Computed values

We ran r2SCAN+rVV10 with HSE06 band edges on rhombohedral GeSb2Te4(0001) grown on orthorhombic GeSe(001) and found that its conduction offset (film less substrate) is -1.03 eV.
We ran DFT-HSE06 on tetragonal CuInSe2(110) grown on tetragonal CuInS2(110) (remark: this method missed its lab check) and found that its conduction offset (film less substrate) is -0.17 eV.